DFT results

PBEsol gives orthorhombic TiTa2 (Cmcm) a lowest zone-center optical phonon frequency (negative if imaginary) of 44.17 1/cm.
When CdSe (F-43m) is measured, the band gap is 1.7 eV (sphalerite, 300 K, direct). HSE06@PBE predicts that sphalerite-type cadmium selenide has a calculated minimum direct energy gap of 1.374 eV.
PBE gives hexagonal ScBeC (P63/mmc) a ΔE_f of -0.46 eV/atom.
r2SCAN+rVV10 gives orthorhombic EuGa2Se4 (Cccm) a ΔE_f of -1.20 eV/atom.
an optimally tuned hybrid with spin-orbit coupling gives tetragonal Ac2ThO4Te (P4/mmm) a calculated energy band gap of 3.32 eV.
r2SCAN gives Pb2CdTe3 (P-3m1) (remark: doubtful: the gap is so narrow that the bands may be inverted) a hole conductivity effective mass (directional harmonic mean) of 0.372 m_0.
PBEsol gives cubic potassium hexafluorostannate (Fm-3m) a cell volume per atom of 16.9 Å³/atom.
r2SCAN predicts that tetragonal CaRhPdGe2 (I-4m2) has a solar-weighted absorptance of a planar surface of 43 %, a plasmonic FOM (−Re ε/Im ε) at 633 nm of 0.30, a R(633 nm) of 53 %, a visible light transmission (VLT) at 10 nm film thickness of 37 %, a polarization-dependent reflectance difference (633 nm) of 8 points and a second-highest principal plasma energy divided by the highest of 0.93.
PBE predicts that monoclinic Na4AuTlSn3 (Cc) has a volumetric mass density of 5.23 g/cm3 and a cohesion energy of 2.34 eV/atom.
Measurements on Li2WO4 (R-3) find an optical gap of 3.5 eV (indirect-transition Tauc fit, Kubelka-Munk Tauc plot). HSE06 gives lithium tungstate-IV a calculated energy band gap of 5.30 eV.
r2SCAN gives orthorhombic ThOs2SiC (Cmcm) a magnetization M of 0.00 μB per atom.
r2SCAN+rVV10 predicts that La2O(IO3)(IO4) (Pc) has a calculated E_g^dir of 2.46 eV and a calculated E_g^SOC of 2.22 eV.